With r2SCAN+rVV10, we obtain for CuAlGeTe4 in I-4 an average electron effective mass of 0.43 m0.

With DFT (r2SCAN), we obtain for InRh3Te5 in P2/m a D(EF) with spin-orbit interaction of 0.40 per eV per atom.

Calculations on Ti2VN3 in P2/c (double counting: following, kelvin: 600) with PBEsol+DMFT at 600 K yield a DMFT magnetic-ion character of the band-edge states (lesser of the two edge values, 0 if there is no gap or a broad band defines it) of 0.00 %.

With r2SCAN+rVV10, we obtain for CsAuCl2 in R-3m an EFG Vzz (Cs) of 8.78 ×10²¹ V/m², an EFG asymmetry (Cs) of 0.00, a magnitude of the Cs quadrupole coupling constant of 0.728 MHz, a highest nuclear quadrupole resonance frequency of cesium of 0.156 MHz, an EFG Vzz (Cl) of 17.6 ×10²¹ V/m² and an EFG asymmetry (Cl) of 0.00.

With SCAN, we obtain for Sr2Ir2AlSi in P4mm ((001) plane strained biaxially by -4.5%) a DOS within ~0.2 eV of EF of 0.683 states/eV per atom, a strain energy Es of 55.31 meV atom⁻¹ and a mean in-plane stress σ∥ (positive = tensile) of -7.678 GPa.

With SevenNet-l3i5 (machine-learned potential), we obtain for Lu2SnN in R-3m a lowest zone-center optical phonon frequency (negative if imaginary) of 80.26 cm-1.

With DFT (r2SCAN), we obtain for Ac2PaSnN5 in Cmc2_1 an EFG Vzz (Pa) of -54.8 ×10²¹ V/m², an EFG asymmetry (Pa) of 0.52, an EFG Vzz (Sn) of 8.45 ×10²¹ V/m² and an EFG asymmetry (Sn) of 0.16.

With HSE06 + SOC, we obtain for mobile electrons in CuInGeSe4 in I-4 a 900 K Seebeck coefficient when doped to 1e+18 carriers per cubic centimeter of -454 μV/K, a 900 K Seebeck coefficient when doped to 1e+19 carriers per cubic centimeter of -267 μV/K and a 900 K Seebeck coefficient when doped to 1e+20 carriers per cubic centimeter of -146 μV/K.

With hybrid DFT (HSE06), we obtain for CaHfIrO6 in P-31c an ion-clamped dielectric constant of 5.13, a refraction index of 2.27, an optical birefringence of 0.462, a R (below Eg) of 0.150 and an electronic contribution to the polarizability of 16.6 Å³ per formula unit.

Calculations on Mn2Pt4ZnGa in P4/mmm with DFT (r2SCAN) yield a highest magnetic moment on any atom of 4.04 Bohr magnetons, a μ0M of 0.88 T, a Fermi-level spin polarization magnitude of 10 % and an energy gain of the FM state over the most stable alternative spin configuration of 5 meV per magnetic atom.

Calculations on the gallium tantalate (110) surface in C2/m (thickness t = 10.8 Å) with DFT-PBEsol yield a surface energy per unit area of 0.8 J/m².

With r2SCAN + SOC, we obtain for hole carriers in Zn2GeSiP4 in I-4 a maximum PF/τ at 300 K of 17 ×10¹⁰ W/(m K² s), a maximum PF/τ at 600 K of 48 ×10¹⁰ W/(m K² s) and a maximum PF/τ at 900 K of 83 ×10¹⁰ W/(m K² s).

With DFT (r2SCAN), we obtain for NaMgF3 in Pnma a Frohlich constant for electrons of 4.65, a stabilisation energy of the electron polaron of 259 meV, a polaron-renormalized electron effective mass of 1.8 m0 and a mean longitudinal optical phonon energy of 52 meV.

With r2SCAN+rVV10, we obtain for Cu2ScSb2O4Se2 in I4/mmm an average atomic basin volume of copper from Bader analysis of 12.1 Å³, an average atomic basin volume of scandium from Bader analysis of 8.5 Å³, an average atomic basin volume of antimony from Bader analysis of 17.4 Å³, an average atomic basin volume of oxygen from Bader analysis of 12.3 Å³ and an average atomic basin volume of selenium from Bader analysis of 24.0 Å³.

Calculations on In3Se4 in R-3m (at 4 GPa) with DFT (r2SCAN) yield a DOS within ~0.2 eV of EF of 0.150 states/eV per atom.

Calculations on Sc2TiNi3 in Immm with DFT (r2SCAN) yield an elastic constant C44 of 78.5 GPa, an elastic constant C55 of 26.0 GPa and an elastic constant C66 of 58.8 GPa.

With DFT (r2SCAN), we obtain for Lu4NiGa12 in Im-3m a dNN(Ni–Ga) of 2.41 Å, a Ga–Ga nearest-neighbor distance of 2.75 Å and a dNN(Lu–Ga) of 2.97 Å.

With DFT (r2SCAN), we obtain for Fr2AsOF5 in I4mm a V/N of 22 Å^3/atom.

With DFT (r2SCAN), we obtain for Zn2SnSiAs4 in I-4 a temperature coefficient of the conduction band edge at 300 K (fixed lattice) of -0.13 meV/K, a fixed-lattice zero-point renormalisation of the conduction band edge of -17 meV and a phonon-induced CBM shift at T = 300 K in a fixed cell of -46 meV.

With r2SCAN+U, we obtain for Ag5CuF8 in I-4 an Ag 4d PDOS per atom integrated over occupied states of 9.8, a VBM-referenced center of mass of the occupied Ag 4d partial DOS of -1.49 eV, a Cu 3d PDOS per atom integrated over occupied states of 9.1, a VBM-referenced center of mass of the occupied Cu 3d partial DOS of -3.72 eV, a F 2p PDOS per atom integrated over occupied states of 5.7 and a VBM-referenced center of mass of the occupied F 2p partial DOS of -3.85 eV.

Calculations on K3Sn(HF2)F6 in C2/c with DFT (r2SCAN) yield an effective hole mass along the crystallographic c axis of 5.5 m0.

With DFT (r2SCAN), we obtain for K4InI3Br2 in C2/m a maximum zone-centre phonon frequency ω_max of the modelled cell of 127.3 cm-1 and a ΔE_mix vs. I4/m K4InBr5 and I4/m K4InI5 of 8.477 meV atom⁻¹.

Calculations on interstitial H in YGaS3 in Ama2 (in the growth that favours it most) with r2SCAN+rVV10 with HSE06 band edges yield an E_f(q = +1, EF = E_VBM) of -0.52 eV and an E_f(q = -1, EF = E_VBM) of 3.56 eV.

Calculations on Pd2ZrTe4 in P3m1 with vdW-DF-cx yield a V/N of 24 Å^3/atom.